Calculated properties

At the PBEsol+DMFT level, Mn4BC in I422 shows an electronic heat capacity coefficient γ of 25.248 mJ/(mol K²).